Calculated properties

Calculations on Fe2Ti3 (space group P4/mmm) with r²SCAN yield an optical reflectivity R at 450 nm of 57 %, an optical reflectivity R at 550 nm of 58 %, an optical reflectivity R at 633 nm of 57 % and an optical reflectivity R at 650 nm of 56 %. With r²SCAN, we obtain for Ag5Zn2Al4 (space group C2/m) an optical reflectivity R at 450 nm of 72 %, an optical reflectivity R at 550 nm of 71 %, an optical reflectivity R at 633 nm of 68 % and an optical reflectivity R at 650 nm of 67 %. With r²SCAN, we obtain for Au2Pd3Hf (space group Cmmm) an optical reflectivity R at 450 nm of 52 %, an optical reflectivity R at 550 nm of 53 %, an optical reflectivity R at 633 nm of 54 % and an optical reflectivity R at 650 nm of 54 %. With r²SCAN, we obtain for AuIn2 (space group Fm-3m) an optical reflectivity R at 450 nm of 81 %, an optical reflectivity R at 550 nm of 74 %, an optical reflectivity R at 633 nm of 63 % and an optical reflectivity R at 650 nm of 60 %. Calculations on InFe4Ti5 (space group P4/mmm) with r²SCAN yield an optical reflectivity R at 450 nm of 48 %, an optical reflectivity R at 550 nm of 50 %, an optical reflectivity R at 633 nm of 51 % and an optical reflectivity R at 650 nm of 51 %. Calculations on Au2Ag3Ca4 (space group P-3m1) with r²SCAN yield an optical reflectivity R at 450 nm of 64 %, an optical reflectivity R at 550 nm of 60 %, an optical reflectivity R at 633 nm of 68 % and an optical reflectivity R at 650 nm of 69 %. With r²SCAN, we obtain for In4Ca5Ge (space group P4/mmm) an optical reflectivity R at 450 nm of 52 %, an optical reflectivity R at 550 nm of 60 %, an optical reflectivity R at 633 nm of 70 % and an optical reflectivity R at 650 nm of 71 %. Calculations on Pt3Ca2Sr2 (space group R-3m) with r²SCAN yield an optical reflectivity R at 450 nm of 54 %, an optical reflectivity R at 550 nm of 53 %, an optical reflectivity R at 633 nm of 49 % and an optical reflectivity R at 650 nm of 49 %. With r²SCAN, we obtain for Ca3ZnIn2 (space group Cmmm) an optical reflectivity R at 450 nm of 56 %, an optical reflectivity R at 550 nm of 58 %, an optical reflectivity R at 633 nm of 59 % and an optical reflectivity R at 650 nm of 60 %. With r²SCAN, we obtain for In2Cu9Zr (space group R-3m) an optical reflectivity R at 450 nm of 58 %, an optical reflectivity R at 550 nm of 67 %, an optical reflectivity R at 633 nm of 67 % and an optical reflectivity R at 650 nm of 67 %. Calculations on AgLa3N3 (space group P4/mmm) with r²SCAN yield an optical reflectivity R at 450 nm of 26 %, an optical reflectivity R at 550 nm of 22 %, an optical reflectivity R at 633 nm of 22 % and an optical reflectivity R at 650 nm of 22 %. With r²SCAN+rVV10, we obtain for YMnB (space group P4/nmm) an optical reflectivity R at 450 nm of 37 %, an optical reflectivity R at 550 nm of 41 %, an optical reflectivity R at 633 nm of 46 % and an optical reflectivity R at 650 nm of 47 %. With r²SCAN, we obtain for Sn2Ag5Sr (space group Immm) an optical reflectivity R at 450 nm of 46 %, an optical reflectivity R at 550 nm of 62 %, an optical reflectivity R at 633 nm of 65 % and an optical reflectivity R at 650 nm of 65 %. Calculations on NiCoLa (space group P-6m2) with r²SCAN yield an optical reflectivity R at 450 nm of 59 %, an optical reflectivity R at 550 nm of 60 %, an optical reflectivity R at 633 nm of 58 % and an optical reflectivity R at 650 nm of 58 %. With r²SCAN, we obtain for Au3Sn2Bi (space group P21/m) an optical reflectivity R at 450 nm of 81 %, an optical reflectivity R at 550 nm of 82 %, an optical reflectivity R at 633 nm of 82 % and an optical reflectivity R at 650 nm of 83 %. With r²SCAN, we obtain for VMo3 (space group Fm-3m) an optical reflectivity R at 450 nm of 57 %, an optical reflectivity R at 550 nm of 59 %, an optical reflectivity R at 633 nm of 60 % and an optical reflectivity R at 650 nm of 61 %.